{"compound": "GaSe", "system": "sheet, two monolayers stacked with a 180° twist, selenium above deeper-lying selenium", "method": "r²SCAN+D4", "interlayer binding energy Eb of the two sheets [J/m^2]": 0.222}